## MnFe2Sn3 (Cmmm)
r²SCAN results
minimum matching area on InP(001) within 2% lattice mismatch: 244 Å²
misfit strain for the best simple lattice match to InP(001): 9.7 %